Compound & Theory & Shortest distance across the interface [Å] & Interfacial dipole shift [eV] \\
\hline
film of P63/mmc Be (10-10) on Pca21 ZrO2 (100) & r2SCAN+rVV10 & 1.61 & 0.44 \\